Crystal; Space group; Case; Method; Remark; Lattice thermal conductivity within one 100 nm grain (a) [W/(m K)]; Lattice thermal conductivity within one 100 nm grain (b) [W/(m K)]; Lattice thermal conductivity within one 100 nm grain (c) [W/(m K)]
platinum disulphide (PtS₂); #166; T = 600 K; r2SCAN+rVV10; -; 30; 30; 0.70
Ca₃Cr₃N₅; #2; T = 600 K; DFT (r2SCAN); -; 1.7; 1.6; 1.7
Ba₂ScAlSe₅; #36; T = 600 K; r2SCAN+rVV10; -; 1.6; 0.45; 0.61
double perovskite Sr₂YbSbO₆; -; T = 600 K; DFT (r2SCAN); -; 1.7; 1.6; 1.7
Sr₃Se₂S; #164; T = 300 K; r2SCAN+rVV10; -; 6.0; 6.0; 5.2
Zn₂GaCr₃Te₈; #166; T = 300 K; r2SCAN+rVV10; -; 2.6; 2.6; 2.3
CdAl₂SeS₃; #1; T = 300 K; DFT (r2SCAN); -; 2.7; 2.6; 2.8
Cu₂CdGeTe₂S₂; #5; T = 300 K; DFT (r2SCAN); -; 1.7; 1.9; 1.9
Ba₂Cu(PO₄)₂; #12; T = 300 K; DFT (r2SCAN); -; 1.9; 2.6; 1.9
NiRhTaO₆; #102; T = 600 K; r2SCAN+U; -; 2.4; 2.4; 2.4
strontianite (SrCO3); Pnma; at 300 K; DFT (r2SCAN); -; 2.7; 3.0; 2.8
iridium(IV) fluoride (IrF₄); #43; T = 600 K; DFT (r2SCAN); -; 1.9; 2.2; 0.94
BaCaGaF₇; #13; T = 300 K; DFT (r2SCAN); -; 1.2; 1.1; 1.0
GaGeSe₃; #162; T = 300 K; r2SCAN+rVV10; -; 2.2; 2.2; 0.55
SrAuScS₃; #11; T = 600 K; DFT (r2SCAN); "metallic, and in good metals electrons carry most of the heat; the lattice part leaves out scattering by electrons, so may be too high"; 0.56; 1.9; 0.45
Na₂Co(SeO₄)₂·2H₂O; #2; T = 300 K; r2SCAN+U; -; 2.1; 1.7; 1.2
Cu2Al2Se3S; C2; at 600 K; DFT (r2SCAN); -; 1.6; 1.5; 1.4
bismuth nickel oxide (BiNiO₃); #146; T = 300 K; r2SCAN+U; -; 3.2; 3.2; 2.8
La3UO6Cl3; P63/m; at 300 K; DFT (r2SCAN); -; 0.89; 0.89; 2.3
high-pressure divanadyl pyrophosphate; -; T = 600 K; r2SCAN+U; -; 3.2; 3.0; 2.8
Ba2CuUO6; I4/m; at 300 K; DFT (r2SCAN); -; 2.2; 2.2; 1.6
MnRh2Te2Se2; C2/m; at 600 K; DFT (r2SCAN); "metallic, and in good metals electrons carry most of the heat; the lattice part leaves out scattering by electrons, so may be too high"; 0.94; 2.0; 1.5
Ba₂MnHfSe₅; #36; T = 300 K; r2SCAN+rVV10; -; 1.6; 0.53; 0.66
tetragonal Nd₂MoO₆; #142; T = 300 K; DFT (r2SCAN); -; 3.2; 3.2; 1.7
Bi3ScS6; R-3; at 300 K; r2SCAN+rVV10; -; 1.1; 1.1; 0.87
Sr₂MgSbAs; #36; T = 600 K; r2SCAN+rVV10; -; 1.5; 0.77; 1.1
groatite (NaCaMn₂(HPO₄)₂(PO₄)); -; T = 600 K; r2SCAN+U; -; 1.5; 1.6; 1.5
SrGeS₂; #26; T = 600 K; DFT (r2SCAN); -; 1.3; 0.96; 0.87
scandium oxysulphide (Sc₂O₂S); #164; T = 300 K; DFT (r2SCAN); -; 12; 12; 7.6
Cr₃BO₆; #62; T = 600 K; r2SCAN+U; -; 8.9; 8.9; 9.6
Na2VOF4; C2/c; at 300 K; r2SCAN+U; -; 1.3; 0.93; 1.3